At the PBEsol level, TiZr₂GeO₈ (No. 8) shows a cell volume V of 314.2 Å³ and a number of atoms in the cell of 24. According to r²SCAN+D3, brucite magnesium hydroxide (No. 164) has a unit cell volume of 39.05 Å³ and a number of atoms in the cell of 5. At the PET-OMAD-S (machine-learned potential) level, Bi₂Rb (No. 227) shows a volume of the conventional unit cell (24 atoms) of 861.6 Å³. At the r²SCAN+rVV10 level, lithium metaborate (No. 15) shows a unit cell volume (Z = 8) of 270.7 Å³. At the LDA level, cuprite-type silver oxide shows a cell volume (Z = 2) of 99.70 Å³. According to PBEsol, ordered Ba₀.₅Sr₀.₅HfO₃ (No. 225) has a volume of the conventional unit cell of 562.0 Å³ and a number of atoms in the cell of 40. At the r2SCAN level, Zn₃AuTh₂ (No. 69) shows a conventional cell volume (Z = 8) of 1042 Å³ and a volume per atom of 21.70 Å³. According to r²SCAN+rVV10, InAlN2 (P3m1) has a volume of the conventional unit cell of 51.36 Å³ and a number of formula units Z of 1.